{"compound": "Zr3FeZn", "space_group": "Fmmm", "method": "r²SCAN", "E above hull [meV atom⁻¹]": 132, "cohesive energy (E_coh) [eV atom⁻¹]": 4.70, "electronic density of states at the Fermi level N(E_F) [per eV per atom]": 0.82, "bare electronic specific heat coefficient γ [mJ/(mol K²)]": 9.60, "crystal density [g/cm^3]": 6.82}
{"compound": "La2Pd6SbP", "space_group": "Pmmn", "method": "r²SCAN", "E above hull [meV atom⁻¹]": 68, "cohesive energy (E_coh) [eV atom⁻¹]": 4.71, "electronic density of states at the Fermi level N(E_F) [per eV per atom]": 0.38, "bare electronic specific heat coefficient γ [mJ/(mol K²)]": 8.9, "crystal density [g/cm^3]": 8.58, "spin-orbit-corrected formation energy per atom [eV atom⁻¹]": -0.864}
{"compound": "Sr4RhPd", "space_group": "C2/c", "method": "r²SCAN", "E above hull [meV atom⁻¹]": 13, "cohesive energy (E_coh) [eV atom⁻¹]": 3.11, "electronic density of states at the Fermi level N(E_F) [per eV per atom]": 0.43, "bare electronic specific heat coefficient γ [mJ/(mol K²)]": 6.12, "crystal density [g/cm^3]": 4.67}
{"compound": "Ag6AuIn", "space_group": "P4/mmm", "method": "r²SCAN", "E above hull [meV atom⁻¹]": 24, "cohesive energy (E_coh) [eV atom⁻¹]": 2.93, "electronic density of states at the Fermi level N(E_F) [per eV per atom]": 0.26, "bare electronic specific heat coefficient γ [mJ/(mol K²)]": 4.96, "crystal density [g/cm^3]": 11.16, "spin-orbit-corrected formation energy per atom [eV atom⁻¹]": -0.051}
{"compound": "RbBeTiS3", "space_group": "Cmcm", "method": "r²SCAN", "E above hull [meV atom⁻¹]": 34, "cohesive energy (E_coh) [eV atom⁻¹]": 4.47, "electronic density of states at the Fermi level N(E_F) [per eV per atom]": 0.14, "bare electronic specific heat coefficient γ [mJ/(mol K²)]": 1.92, "crystal density [g/cm^3]": 3.10}
{"compound": "HfZr3S6", "space_group": "C2/m", "method": "r²SCAN", "E above hull [meV atom⁻¹]": 6, "cohesive energy (E_coh) [eV atom⁻¹]": 5.96, "electronic density of states at the Fermi level N(E_F) [per eV per atom]": 0.45, "bare electronic specific heat coefficient γ [mJ/(mol K²)]": 10.5, "crystal density [g/cm^3]": 5.27, "spin-orbit-corrected formation energy per atom [eV atom⁻¹]": -1.840}
{"compound": "SrCu5Si2", "space_group": "Immm", "method": "r²SCAN", "E above hull [meV atom⁻¹]": 75, "cohesive energy (E_coh) [eV atom⁻¹]": 4.00, "electronic density of states at the Fermi level N(E_F) [per eV per atom]": 0.36, "bare electronic specific heat coefficient γ [mJ/(mol K²)]": 6.72, "crystal density [g/cm^3]": 6.15}
{"compound": "Mo9Se11", "space_group": "Cmcm", "method": "r²SCAN", "E above hull [meV atom⁻¹]": 60, "cohesive energy (E_coh) [eV atom⁻¹]": 4.48, "electronic density of states at the Fermi level N(E_F) [per eV per atom]": 0.55, "bare electronic specific heat coefficient γ [mJ/(mol K²)]": 26.0, "crystal density [g/cm^3]": 6.45}
{"compound": "MnCmOTe2", "space_group": "C2/m", "method": "r²SCAN", "E above hull [meV atom⁻¹]": 93, "cohesive energy (E_coh) [eV atom⁻¹]": 4.55, "electronic density of states at the Fermi level N(E_F) [per eV per atom]": 0.22, "bare electronic specific heat coefficient γ [×10⁻⁴ k_B/K per atom]": 0.63, "crystal density [g/cm^3]": 8.33, "net magnetic moment [μB per formula unit]": 4.12}
{"compound": "MgZn6Ga8", "space_group": "R-3", "method": "r²SCAN", "E above hull [meV atom⁻¹]": 129, "cohesive energy (E_coh) [eV atom⁻¹]": 2.12, "electronic density of states at the Fermi level N(E_F) [per eV per atom]": 0.30, "bare electronic specific heat coefficient γ [mJ/(mol K²)]": 10.6, "crystal density [g/cm^3]": 6.00}
{"compound": "Co4As3S5", "space_group": "R3", "method": "r²SCAN", "E above hull [meV atom⁻¹]": 40, "cohesive energy (E_coh) [eV atom⁻¹]": 3.96, "electronic density of states at the Fermi level N(E_F) [per eV per atom]": 0.28, "bare electronic specific heat coefficient γ [mJ/(mol K²)]": 7.9, "crystal density [g/cm^3]": 6.03}
{"compound": "Sr2PdCuAl4", "space_group": "Amm2", "method": "r²SCAN", "E above hull [meV atom⁻¹]": 1, "cohesive energy (E_coh) [eV atom⁻¹]": 3.74, "electronic density of states at the Fermi level N(E_F) [per eV per atom]": 0.44, "bare electronic specific heat coefficient γ [mJ/(mol K²)]": 8.24, "crystal density [g/cm^3]": 4.26}
{"compound": "V2MoPt", "space_group": "P4/mmm", "method": "r²SCAN", "E above hull [meV atom⁻¹]": 116, "cohesive energy (E_coh) [eV atom⁻¹]": 5.47, "electronic density of states at the Fermi level N(E_F) [per eV per atom]": 0.89, "bare electronic specific heat coefficient γ [mJ/(mol K²)]": 8.36, "crystal density [g/cm^3]": 11.33, "spin-orbit-corrected formation energy per atom [eV atom⁻¹]": -0.309}
{"compound": "SrCuBi2", "space_group": "I4/mmm", "method": "r2SCAN+rVV10", "E above hull [meV atom⁻¹]": 91, "cohesive energy (E_coh) [eV atom⁻¹]": 3.25, "electronic density of states at the Fermi level N(E_F) [per eV per atom]": 0.46, "bare electronic specific heat coefficient γ [mJ/(mol K²)]": 4.32, "crystal density [g/cm^3]": 8.56, "spin-orbit-corrected formation energy per atom [eV atom⁻¹]": -0.467}
{"compound": "Sr4Mg3Al5", "space_group": "P63/mmc", "method": "r²SCAN", "E above hull [meV atom⁻¹]": 14, "cohesive energy (E_coh) [eV atom⁻¹]": 2.74, "electronic density of states at the Fermi level N(E_F) [per eV per atom]": 0.42, "bare electronic specific heat coefficient γ [mJ/(mol K²)]": 12.0, "crystal density [g/cm^3]": 2.94}
{"compound": "LaPd4Zn", "space_group": "Cmmm", "method": "r²SCAN", "E above hull [meV atom⁻¹]": 2, "cohesive energy (E_coh) [eV atom⁻¹]": 4.39, "electronic density of states at the Fermi level N(E_F) [per eV per atom]": 0.31, "bare electronic specific heat coefficient γ [mJ/(mol K²)]": 4.38, "crystal density [g/cm^3]": 9.65}